r2SCAN+rVV10 predicts that RbK3Lu3HfO7N (Pmn21) has a magnetic moment per atom of 0.0 Bohr magnetons per atom.

r2SCAN+rVV10 gives a-Si–La–O (31.4 at.% Si, 2.4 at.% La and 66.3 at.% O) (remark: a learned potential made the glass; the cells have voids) a Cahill-Watson-Pohl minimum thermal conductivity at T = 300 K of 0.97 W/mK, a high-T Cahill-Watson-Pohl minimum thermal conductivity of 1.1 W/mK, a longitudinal elastic wave speed of 5.51 km/s and a transverse sound speed cT of 3.28 km/s.

Boltzmann equation in r2SCAN+rVV10 predicts that tetragonal BeCdGe₂As₄ (I4̄2m, No. 121) has an off-diagonal fraction κOD/κL at 300 K (BTE, r2SCAN) of 0.45 % and a mode-averaged phonon linewidth normalized by frequency at 300 K in r2SCAN with van der Waals corrections of 0.5 %.

optPBE-vdW predicts that Sn3TeSe5 (R3) has a lowest zone-centre optic mode frequency (negative when imaginary) of 50.91 cm^-1.